1. MoPdNi<sub>4</sub> (space group F-43m): r2SCAN meta-GGA unit cell volume (24 atoms) 283.5 Å³
2. V<sub>4</sub>Si (space group I4/m): r2SCAN meta-GGA volume of the conventional unit cell (10 atoms) 130.6 Å³
3. FeB-type TiSi (space group Pnma): r2SCAN meta-GGA unit cell volume (Z = 4) 117.9 Å³
4. Mo4S4Se3Te (space group Pm): rev-vdW-DF2 volume of the conventional unit cell 237.8 Å³, number of formula units Z 1